Calculated properties

## orthorhombic TiK₃Cl₂F₄ (No. 53)
r²SCAN+U results
magnetic moment: 0.00 μB per formula unit